First-principles data

At the r2SCAN+rVV10 level, monoclinic C8H14CuO12 [P21] shows a net moment of 0.03 μB per atom.
According to G0W0@r2SCAN, trigonal HfCdY2Rb4O8 [P312] has a calculated band gap by G0W0 of 5.29 eV.
According to HSE06, orthorhombic GaTiSi [Cmcm] (+1.6% uniaxial deformation along [010], cell otherwise fixed) has a calculated band gap of 0.00 eV.
At the r2SCAN+rVV10 level, a random mixed crystal of ZnxPb1−xTe (x = 0.743) [F-43m] (remark: The cell didn't keep the structure that is given, since its atoms moved up to 1.6 Å from their sites and it was strained by 7%, so its values are those of a distorted form) shows a mixing energy of 20.9 meV/atom, an interaction parameter of 0.219 eV per shared site, a density of 6.24 g/cm³ and a volume above Vegard's law of -5.0 %.
According to r²SCAN, a random mixed crystal of BeS1−xSex (x = 0.508) [F-43m] has a mixing energy of 13.4 meV/atom, an interaction parameter of 0.107 eV per shared site, a density of 3.41 g/cm³ and a volume above Vegard's law of 0.0 %.
At the DD-r2SCANH with spin-orbit coupling level, monoclinic SbS2 [C2/m] shows a calculated band gap of 1.73 eV.
At the r2SCAN+rVV10 level, C12H6N4 [P-1] shows an energy above hull of 293 meV/atom, a cohesive energy of 5.57 eV/atom and a density of 1.51 g/cm³.
According to r2SCAN+rVV10, tetragonal AlMg2AgTe4 [I-42m] has a highest mode slope of 7.7 cm-1/GPa, a highest mode Gruneisen parameter of 1.07, a least Gruneisen parameter of modes from 50 cm-1 of -1.1 and a bulk modulus of 43 GPa.
At the r²SCAN level, orthorhombic SnSrBa [Pnma] shows a bulk over shear modulus of 1.86, a longitudinal sound speed of 2.74 km/s, a transverse sound speed of 1.54 km/s, a mean sound speed of 1.71 km/s, a Debye temperature of 147 K and a minimum lattice thermal conductivity of 0.27 W/(m K).
According to r2SCAN with HSE06 band edges, O vacancy in SrZn2(AsO4)2 [P21/c] (site 4e at 0.06 0.63 0.62, in the growth that favours it most) (remark: further charges may be stable) has a formation energy with Fermi level in mid gap of 0.96 eV.
At the r2SCAN+rVV10 level, the body-centered cubic Li(110)/hexagonal Sc5Ge3(10-10) interface, lattice match 2 shows a work of separation of 1.67 J/m², a shortest distance across of 2.57 Å and a contact potential of -1.36 eV.
According to r2SCAN+rVV10 shifted to the HSE06 gap, rhombohedral HfSc3Rb3Se8 [R-3m] has a calculated onset above band gap of 0.79 eV, an onset of direct absorption at 10 per μm of 2.85 eV, a direct absorption at 589 nm of 0.076 per μm and an efficiency of an ideal solar cell 0.5 μm thick by direct absorption of 10.9 %.
According to the study of adsorption in HSE06+D4 (starting from r2SCAN's structures), the (100) surface of In2Mo3O12 [Pbcn] has an adsorption energy of OH by HSE06+D4 of 2.29 eV.
At the r²SCAN level, hexagonal GaCuMg [P-62m] shows a colour CIELAB (L*) of 86, a colour CIELAB (a*) of -2, a colour CIELAB (b*) of -5 and a colour CIELAB (C*) of 6.
At the r²SCAN level, orthorhombic SnZrSb [Fddd] shows an interband ε2 (0.5 eV) of 37, an interband ε2 (0.75 eV) of 34, an interband ε2 (1 eV) of 36, an interband ε2 (1.25 eV) of 29, an interband ε2 (1.5 eV) of 25 and an interband ε2 (2 eV) of 24.
According to HSE06, sulfur incorporated on the nitrogen sublattice complexed with sulfur incorporated on the nitrogen sublattice (S_N–S_N) in c-boron nitride (remark: shallow levels aren't counted) has a highest stable charge of 2 e and a lowest stable charge of 0 e.
According to PBEsol, triclinic Mo2W [P-1] (+1.5% (010) biaxial strain) has a calculated band gap of 0.00 eV.
At the r²SCAN level, monoclinic RuNi2La8 [C2/m] shows a volume of 32.5 Å³ per atom.
According to HSE06, SrMgZnAl [F-43m] (at 1.5 GPa) has a lowest optical phonon at the zone centre (negative if imaginary) of 109.1 cm⁻¹.
According to rev-vdW-DF2, a sheet of NbSnS4 [C2/m] (2 layers) has a cleavage energy of 0.36 J/m².
At the r²SCAN level, orthorhombic Pd3Ba4Ge [Pmm2] shows an interband ε2 (0.5 eV) of 22, an interband ε2 (0.75 eV) of 18, an interband ε2 (1 eV) of 16, an interband ε2 (1.25 eV) of 14, an interband ε2 (1.5 eV) of 13 and an interband ε2 (2 eV) of 12.
At the HISS level, orthorhombic Au2PdHf (001) [Pmmn] (film thickness 10.0 Å) shows a calculated band gap of 0.00 eV.
According to r2SCAN+rVV10, tetragonal Np2BaK2S7 [I4/mmm] has a band centre from the valence band top (filled shells, Np 5f) of -1.41 eV, an electrons per atom (filled shells, S 3p) of 4.6 and a band centre from the valence band top (filled shells, S 3p) of -2.23 eV.
At the r²SCAN level, tetragonal Rh4Ba3Ge16 [I4/mmm] shows a reflectance (450 nm) of 54 %, a reflectance (550 nm) of 52 %, a reflectance (633 nm) of 54 % and a reflectance (650 nm) of 54 %.
At the r²SCAN level, orthorhombic SnLa2O5 (001) [Pnma] (O termination above O and Sn, from the bulk band edges) shows a surface ionization energy of 5.90 eV.
At the r²SCAN level, Ti2Cu3 [P4/nmm] shows a states at the Fermi level per eV per atom of its element (Ti 3d) of 0.53 and a states at the Fermi level per eV per atom of its element (Cu 3d) of 0.040.
At the HSE06 level, trigonal Sn2NiPd2Au [P3m1] shows a density of states within about 0.2 eV of the Fermi level of 0.243 states/eV per atom, a shear modulus (Hill average) of 27.12 GPa, a Young's modulus (Hill average) of 76.60 GPa, an elastic constant C11 of 204.8 GPa, an elastic constant C12 of 144.3 GPa and an elastic constant C13 of 99.26 GPa.
At the r²SCAN level, La3Ga4AmO12 [Pm] shows an electron mass (at 17° from the normal to the ab plane) of 5.8 m_e and an electron mass (at 17° from a) of 8.4 m_e.
According to r2SCAN+rVV10, rhombohedral CsCmSe2 [R-3m] has a sizes of spin moments (with spin-orbit coupling, Cm) of 6.60 μB.
According to r²SCAN, AgAu4 [Immm] has an elastic constant (C11) of 185 GPa, an elastic constant (C12) of 134 GPa, an elastic constant (C13) of 115 GPa, an elastic constant (C22) of 164 GPa, an elastic constant (C23) of 134 GPa and an elastic constant (C33) of 187 GPa.
At the r²SCAN level, Ba2Zn3In4Ga [P-4m2] shows an electrons per atom (filled shells, In 5p) of 2.8, a band centre from the Fermi level (filled shells, In 5p) of -2.34 eV, an electrons per atom (filled shells, Ga 4s) of 1.2, a band centre from the Fermi level (filled shells, Ga 4s) of -6.22 eV, an electrons per atom (filled shells, Ga 4p) of 2.4 and a band centre from the Fermi level (filled shells, Ga 4p) of -2.93 eV.
At the HSE06 level, TiCo2IrSi5 [P3m1] (-0.5% biaxial strain in the (0001) plane) shows a density of states within about 0.2 eV of the Fermi level of 0.341 states/eV per atom.